{"formula": "tetragonal Ag2Au4Sb", "sg": "I4/mmm", "xc": "r2SCAN meta-GGA", "electronic density of states at the Fermi level N(EF) [per eV per atom]": 0.34}